Formula  Symmetry  Theory  Result
teschemacherite (NH4HCO3)  -  r2SCAN+rVV10  unit cell volume (80 atoms) 639.2 Å³
PtSiS  Pbca  r2SCAN meta-GGA  unit cell volume 397.7 Å³; number of atoms in the cell 24